{"formula": "Mn₂RhB₂", "sg": "Cmmm", "case": "[010]–[001] shear strain: +3%", "xc": "GGA-PBEsol", "DOS within ~0.2 eV of EF [states/eV per atom]": 0.781, "electron spin polarization in an energy window around EF [%]": 22.76, "maximum local spin moment [Bohr magnetons]": 1.714, "energy difference ΔE with respect to the unstrained lattice [meV atom⁻¹]": 4.164, "shearing stress (τ) [GPa]": 4.788}
{"formula": "RhPt₂Cu", "sg": "I4/mmm", "xc": "r²SCAN", "plasma energy ħω_p [eV]": 4.69, "square root of the mean-square Fermi velocity [×10⁵ m/s]": 3.31, "ρ0 × λ [×10⁻¹⁶ Ω m²]": 9.71, "lowest plasma frequency ωp [eV]": 3.36, "largest intraband plasma frequency [eV]": 5.23, "figure of merit ρλ along the optimal transport axis [×10⁻¹⁶ Ω m²]": 8.26}
{"formula": "Hf₃TiS₂Se₆", "sg": "P3m1", "xc": "rVV10", "computed highest occupied to lowest unoccupied eigenvalue gap [eV]": 0.079}
{"formula": "orthorhombic gadolinium chromite", "xc": "r²SCAN+U", "spacing between the uppermost valence band and the next one of like spin [eV]": 0.00}
{"formula": "Ge₄TeSe₃", "sg": "Pmn2₁", "xc": "r²SCAN + spin-orbit coupling", "remark": "The undoped crystal's own electrons and holes change the coefficient by 10 μV/K or more up to 10¹⁸ per cm³ at 600 K and up to 10¹⁹ at 900 K, and the second set's often at heavier doping and lower temperature too. Those values hang on the gap, and on giving electrons and holes the same relaxation time. r2SCAN usually makes a gap too narrow. HSE06 gives these bands a gap of 0.81 eV", "relaxation-time-normalized electrical conductivity of the undoped crystal at room temperature [×10¹⁸ per Ω m s]": 1.6e-05, "relaxation-time-normalized electrical conductivity of the undoped crystal at 600 K [×10¹⁸ per Ω m s]": 0.024, "relaxation-time-normalized electrical conductivity of the undoped crystal at 900 K [×10¹⁸ per Ω m s]": 0.37}
{"formula": "MgSO4", "sg": "I-4", "xc": "HSE", "computed band gap Eg [eV]": 7.49}
{"formula": "Ni₁₀Pd₅In₅N₃", "sg": "P4/mmm", "xc": "r²SCAN", "modulus of rigidity [GPa]": 60, "Young's modulus (Y) [GPa]": 162}
{"formula": "BiInS", "sg": "C2/m", "xc": "r²SCAN + spin-orbit coupling", "remark": "The undoped crystal's own electrons and holes change the coefficient by 10 μV/K or more up to 10¹⁹ per cm³ at 600 K and up to 10¹⁹ at 900 K, and the second set's often at heavier doping and lower temperature too. Those values hang on the gap, and on giving electrons and holes the same relaxation time. r2SCAN usually makes a gap too narrow. HSE06 gives these bands a gap of 0.41 eV", "thermoelectric power of the undoped crystal at room temperature [μV/K]": -62, "thermoelectric power of the undoped crystal at 600 K [μV/K]": -27, "thermoelectric power of the undoped crystal at 900 K [μV/K]": -16}
{"formula": "Cu₂HfTe₃", "sg": "C2/m", "case": "hafnium interstitial (Hfᵢ)", "xc": "r²SCAN with HSE06 band edges", "remark": "further charges may be stable", "transition level ε(3+/+) measured from the VBM [eV]": 0.39, "transition level ε(3+/+) measured down from the CBM [eV]": 0.16}
{"formula": "BaRhO₆I", "sg": "P312", "xc": "MACE-MPA-0+D3(BJ) (machine-learned potential)", "lowest zone-center optical phonon frequency (negative if imaginary) [cm^-1]": 90.55}
{"formula": "Ti₂NiAl", "sg": "P4/mmm", "xc": "GGA-PBEsol", "DOS within ~0.4 eV of EF [states/eV per atom]": 1.066}
{"formula": "HfRu₂TiN₂", "sg": "Pm", "case": "fixed HfZr₂TiN₂ cell", "xc": "SCAN", "computed band gap Eg [eV]": 0.00}
{"formula": "RaSi₅PN₉", "sg": "Cc", "xc": "r²SCAN", "heat of formation [eV per atom]": -1.22}
{"formula": "K₅SiO₄(OH)", "sg": "C2/m", "xc": "r²SCAN", "EFG Vzz (H) [×10²¹ V/m²]": 4.64, "(Vxx − Vyy)/Vzz at the H site": 0.01, "H quadrupolar coupling magnitude [MHz]": 0.321, "highest H NQR frequency [MHz]": 0.241, "EFG Vzz (Si) [×10²¹ V/m²]": -0.34, "(Vxx − Vyy)/Vzz at the Si site": 0.90}
{"formula": "LiBO₂ (lithium metaborate)", "sg": "P2₁/c", "xc": "r²SCAN shifted to the HSE06 gap", "direct absorption onset at α = 1 μm⁻¹ [eV]": 7.58, "computed absorption onset relative to the band gap [eV]": 0.11, "direct absorption onset at α = 10 μm⁻¹ [eV]": 8.65, "coefficient of direct absorption for 589 nm light [per μm]": 0.00, "ideal solar cell efficiency for a 0.5 μm thick absorber with direct absorption only [%]": 0.0}
{"formula": "Mg2GeO4", "sg": "Pnma", "case": "at 600 K", "xc": "r²SCAN", "a-axis phonon thermal conductivity κph [W/mK]": 2.6, "lattice thermal conductivity along the b axis [W/mK]": 4.5, "κph ∥ c [W/mK]": 4.7}
{"formula": "Ti₃SnN₂", "sg": "P6₃/mmc", "xc": "MS-PBEl", "DOS within ~0.4 eV of EF [states/eV per atom]": 0.531}
{"formula": "Pd₃PtCu", "sg": "P2₁/m", "xc": "r²SCAN", "(ρλ)_max (worst transport axis) [×10⁻¹⁶ Ω m²]": 16.6, "spin polarization P of the electric current [%]": 28}
{"formula": "LiAlC", "sg": "Pnma", "xc": "r²SCAN", "bulk modulus B0 [GPa]": 124}
{"formula": "Co4Ni3Ir", "sg": "P2/m", "xc": "PBEsol+SOC", "DOS within ~0.2 eV of EF [states/eV per atom]": 1.196, "maximum local spin moment [Bohr magnetons]": 1.754, "maximum on-site orbital magnetic moment (absolute value) [Bohr magnetons]": 0.081}
{"formula": "mullite-type Bi₂Al₄O₉(001) with a L10 MnPt(001) overlayer", "xc": "r²SCAN+rVV10", "minimum interfacial distance [Å]": 2.14, "interface dipole [eV]": 1.13}
{"formula": "C₁₈H₃₆N₈O₈S₂", "sg": "P-1", "xc": "r²SCAN+rVV10", "N 2p orbital occupancy per atom": 3.9, "DOS-weighted average of E − E_VBM over occupied N 2p states [eV]": -5.68, "S 3p orbital occupancy per atom": 4.4, "DOS-weighted average of E − E_VBM over occupied S 3p states [eV]": -1.17}
{"formula": "Cs₂Pa₂S₅", "sg": "Cmce", "xc": "r²SCAN+rVV10", "net spin moment [μ_B/atom]": 0.22}
{"formula": "Sb₂S₃ (antimony trisulfide)", "sg": "P-1", "xc": "r²SCAN+rVV10", "effective electron mass at 3° to the c direction [m₀]": 0.28, "effective mass mn* for electrons 17° away from [110] [m₀]": 0.76, "effective mass of electrons at an angle of 25° to the normal of the (100) plane [m₀]": 2.8}